Compound & Symmetry & Theory & Result \\
\hline
Ga4AlPSb4 & R3m & PET-OMAD-S (machine-learned potential) & cell volume (hexagonal axes) 806.0 Å³; number of formula units Z 3 \\
orthorhombic NbWAl & Fmm2 & DFT-r2SCAN & cell volume 593.8 Å³; number of atoms in the cell 36 \\
cubic SrLaPdIn & F-43m & DFT-PBEsol & cell volume (16 atoms) 435.2 Å³; volume per atom 27.20 Å³ \\
orthorhombic Ba₂AlGe & Pmmn & r²SCAN+rVV10 & cell volume 276.8 Å³; number of atoms in the cell 8 \\